First-principles data

## NaAg4Cl5 (space group I4/mmm, tetragonal)
PBEsol+D3(BJ) results
formation enthalpy: -0.83 eV/atom

## C4Cl3CoO4Pb (space group R3, rhombohedral), on the lattice of C4Cl3CoO4Ge
HISS results
calculated electronic band gap: 4.03 eV